First-principles data

Sr₂IrPtCN (#22)
functional: optB86b-vdW
remark: doubtful: it includes the strain energy of another functional's geometry
energy of mixing from Sr2IrPtN2 and Sr2IrPtC2 in the Pmmm structure: -47.03 meV/atom